Calculated properties

Q: What does r²SCAN give for chalcopyrite ZnSiP2 (I-42d)?
A: The Froehlich coupling parameter of the electron polaron is 0.169, the polaron binding energy E_pol (electron) is 8.7 meV, the m*_pol (electron) is 0.37 m_0, the hole–LO-phonon Fröhlich coupling αh is 0.171, the binding energy E_pol of a hole polaron is 8.8 meV and the polaron effective mass mp* (holes) is 0.36 m_0.

Q: What does r2SCAN+D3(BJ) give for Rb2NaTiOF5 (I4mm)?
A: The mean clamped-ion dielectric constant is 2.324, the zero-frequency electronic refractive index (directional average) is 1.525 and the signed birefringence (nε − nω) is 0.045.